Computed values

RPBE predicts that a (100)-oriented surface of tetragonal Ba4Sb2Te (I-42d, #122) has a nitrogen adsorption energy calculated with the RPBE functional of 1.36 eV. RPBE predicts that the (010) surface of Ba2EuZn2 (Cmcm) has a nitrogen adsorption energy calculated with the RPBE functional of -0.60 eV.